Simulation summary

formula	system	method	formation energy before relaxation [eV]
cubic trivanadium silicide	neutral vanadium monovacancy, V-rich limit	DFT-r2SCAN	2.66